| Crystal | Symmetry | Functional | Result |
|---|---|---|---|
| CsCrF4 | P-62m | r2SCAN+U | electric field gradient (EFG) Vzz at cesium nuclei -3.35 ×10²¹ V/m²; η of the EFG at Cs 0.50; abs(CQ) for Cs 0.277 MHz; position of the highest-frequency peak in the cesium NQR spectrum 0.058 MHz; electric field gradient (EFG) Vzz at chromium nuclei 3.90 ×10²¹ V/m²; η of the EFG at Cr 0.02 |
| ZrNi9Zn2 | R-3m | r2SCAN | electric field gradient (EFG) Vzz at zirconium nuclei 8.87 ×10²¹ V/m²; η of the EFG at Zr 0.00; abs(CQ) for Zr 37.7 MHz; position of the highest-frequency peak in the zirconium NQR spectrum 11.3 MHz; electric field gradient (EFG) Vzz at zinc nuclei -0.19 ×10²¹ V/m²; η of the EFG at Zn 0.00 |
| β-salt of tartar | - | r2SCAN | electric field gradient (EFG) Vzz at carbon nuclei 3.11 ×10²¹ V/m²; η of the EFG at C 0.01 |
| Mg6RhGa2 | P-62m | r2SCAN | electric field gradient (EFG) Vzz at gallium nuclei 7.31 ×10²¹ V/m²; η of the EFG at Ga 0.00; abs(CQ) for Ga 30.2 MHz; position of the highest-frequency peak in the gallium NQR spectrum 15.1 MHz |
| TlAgRe2O8 | C2/m | r2SCAN+rVV10 | electric field gradient (EFG) Vzz at thallium nuclei -6.70 ×10²¹ V/m²; η of the EFG at Tl 0.71; electric field gradient (EFG) Vzz at silver nuclei -7.61 ×10²¹ V/m²; η of the EFG at Ag 0.43; electric field gradient (EFG) Vzz at rhenium nuclei -8.23 ×10²¹ V/m²; η of the EFG at Re 0.25 |
| LaRu | Pnma | r2SCAN | electric field gradient (EFG) Vzz at lanthanum nuclei -11.1 ×10²¹ V/m²; η of the EFG at La 0.41; abs(CQ) for La 55.1 MHz; position of the highest-frequency peak in the lanthanum NQR spectrum 11.6 MHz; electric field gradient (EFG) Vzz at ruthenium nuclei 4.44 ×10²¹ V/m²; η of the EFG at Ru 0.19 |
| Zr6RhSn2 | P-62m | r2SCAN | electric field gradient (EFG) Vzz at rhodium nuclei 20.1 ×10²¹ V/m²; η of the EFG at Rh 0.00; electric field gradient (EFG) Vzz at tin nuclei 15.7 ×10²¹ V/m²; η of the EFG at Sn 0.00 |
| ordered Hf0.5Zr0.5Nb7 | Cmmm | r2SCAN | electric field gradient (EFG) Vzz at hafnium nuclei 4.34 ×10²¹ V/m²; η of the EFG at Hf 0.15; abs(CQ) for Hf 354 MHz; position of the highest-frequency peak in the hafnium NQR spectrum 75.7 MHz; electric field gradient (EFG) Vzz at zirconium nuclei 1.26 ×10²¹ V/m²; η of the EFG at Zr 0.07 |